U-Pd-Ga compound U2PdGa3 in #8
functional: r2SCAN
crystal density: 10.73 g/cm^3
decomposition energy (negative if stable): 29 meV/atom
atomization energy per atom: 4.38 eV atom⁻¹
Fermi-level density of states: 0.83 per eV per atom

Hf4NbC5 (hafnium niobium carbide) in #166
functional: r2SCAN
crystal density: 11.78 g/cm^3
decomposition energy (negative if stable): 7 meV/atom
atomization energy per atom: 8.00 eV atom⁻¹
Fermi-level density of states: 0.21 per eV per atom